We ran r2SCAN on Zr3Pt4Sb4 (#121) and found that its volume of the unit cell (Z = 2) is 510.6 Å³ and its volume per atom is 23.21 Å³.

We ran PET-OMat-S (machine-learned potential) on La3Ac (#221) and found that its conventional cell volume (Z = 1) is 155.5 Å³.

When 1T-HfSe2 (#164) is calculated with LDA, the cell volume (3 atoms) is 69.87 Å³ and the volume per atom is 23.29 Å³.

When CsYS2 (#194) is calculated with MS-B86bl, the volume of the unit cell is 240.2 Å³ and the number of formula units Z is 2.

When YAu (#63) is calculated with SevenNet-l3i5 (machine-learned potential), the cell volume (8 atoms) is 195.0 Å³.

We ran optB86b-vdW on K2EuSiSe5 (#14) and found that its cell volume V (36 atoms) is 1001 Å³ and its volume per atom is 27.81 Å³.

When HFeO2 (Pmn21) is calculated with SevenNet-l3i5 (machine-learned potential), the volume of the conventional unit cell is 69.04 Å³ and the number of atoms in the cell is 8.

When In5AlP2As4 (#146) is calculated with r2SCAN, the volume of the conventional unit cell (hexagonal axes) is 953.9 Å³ and the number of atoms in the cell is 36.

When PtTe (#166) is calculated with optB86b-vdW, the unit-cell volume (hexagonal axes) is 277.0 Å³ and the number of atoms in the cell is 12.

When KTl2S2 (R-3m) is calculated with r²SCAN+rVV10, the conventional cell volume (hexagonal axes) is 405.9 Å³ and the number of formula units Z is 3.

We ran r²SCAN+U+rVV10 on CrCl2F (#71) and found that its unit cell volume (Z = 2) is 150.5 Å³.

We ran r²SCANh on BaPdO2 (#63) and found that its volume of the conventional unit cell (16 atoms) is 280.8 Å³ and its volume per atom is 17.55 Å³.

When V2BO4 (#227) is calculated with PBE, the volume of the conventional unit cell is 464.8 Å³, the number of formula units Z is 8 and the volume per atom is 8.300 Å³.

When layered LiVO2 is calculated with r²SCAN+U, the volume of the unit cell (hexagonal axes) is 107.3 Å³ and the number of atoms in the cell is 12.

We ran r2SCAN on Hf2ZrAlN (#63) and found that its unit cell volume (Z = 4) is 337.8 Å³.

We ran PBEsol on Ba2SeTe (#129) and found that its cell volume V is 353.5 Å³ and its number of atoms in the cell is 8.